When Sc6Rh2In (Immm, #71) is calculated with r2SCAN meta-GGA, the electronic DOS at the Fermi energy is 1.01 per eV per atom.
When Eu2VO4(CO3) (P-1) is calculated with r2SCAN meta-GGA, the electronic DOS at the Fermi energy is 0.93 per eV per atom.
When Zr2Ir2Ga (C2/c, #15) is calculated with r2SCAN meta-GGA, the electronic DOS at the Fermi energy is 0.68 per eV per atom.
We ran r2SCAN meta-GGA on Y2CuSe4 (P21/m, #11) and found that its electronic DOS at the Fermi energy is 0.070 per eV per atom.
We ran r2SCAN meta-GGA on LaAsS (Pnma, #62) and found that its electronic DOS at the Fermi energy is 0.002 per eV per atom.
We ran r2SCAN meta-GGA on BaNi2Sb2 (C2/m, #12) and found that its electronic DOS at the Fermi energy is 0.65 per eV per atom.
We ran r2SCAN meta-GGA on SrIrPtGa2 (P4/nmm, #129) and found that its electronic DOS at the Fermi energy is 0.50 per eV per atom.
We ran r2SCAN meta-GGA on Dy4PdGa12 (Im-3m) and found that its electronic DOS at the Fermi energy is 0.18 per eV per atom.
When Y2CoPt3Si4 (P-4m2, #115) is calculated with r2SCAN meta-GGA, the electronic DOS at the Fermi energy is 0.38 per eV per atom.
We ran r2SCAN meta-GGA on V2Ni3 (Cmcm, #63) and found that its electronic DOS at the Fermi energy is 0.70 per eV per atom.
We ran r2SCAN meta-GGA on Ba2CaMg2 (P21/m) and found that its electronic DOS at the Fermi energy is 0.69 per eV per atom.
We ran r2SCAN meta-GGA on AuSc4N3 (P63/mmc) and found that its electronic DOS at the Fermi energy is 0.34 per eV per atom.
When Ag6Au5Sb (Immm, #71) is calculated with r2SCAN meta-GGA, the electronic DOS at the Fermi energy is 0.26 per eV per atom.
We ran r2SCAN meta-GGA on V2W2Mo3 (C2/m, #12) and found that its electronic DOS at the Fermi energy is 0.48 per eV per atom.
We ran r²SCAN+rVV10 on ZrNbSe4 (C2/m, #12) and found that its electronic DOS at the Fermi energy is 0.40 per eV per atom.
When SrCa2Zn (P4mm, #99) is calculated with r2SCAN meta-GGA, the electronic DOS at the Fermi energy is 0.93 per eV per atom.
When Ba2RhCu (R3m) is calculated with r²SCAN+rVV10, the electronic DOS at the Fermi energy is 0.33 per eV per atom.
When Sc4Ni2PtZn (R-3m, #166) is calculated with r2SCAN meta-GGA, the electronic DOS at the Fermi energy is 0.59 per eV per atom.
We ran r2SCAN meta-GGA on ZnGa15 (P-6m2, #187) and found that its electronic DOS at the Fermi energy is 0.38 per eV per atom.
When CuNiTe4 (C2/m, #12) is calculated with r2SCAN meta-GGA, the electronic DOS at the Fermi energy is 0.44 per eV per atom.
When MnAu3 (P63/mmc) is calculated with r2SCAN meta-GGA, the electronic DOS at the Fermi energy is 0.36 per eV per atom.
We ran r2SCAN meta-GGA on Y8AsP3Se4 (R-3m, #166) and found that its electronic DOS at the Fermi energy is 0.36 per eV per atom.
When ordered LaZn2Ge0.5Si1.5 (P-4m2, #115) is calculated with r2SCAN meta-GGA, the electronic DOS at the Fermi energy is 0.26 per eV per atom.
When VNi3Pt6 (P21/m, #11) is calculated with r2SCAN meta-GGA, the electronic DOS at the Fermi energy is 0.84 per eV per atom.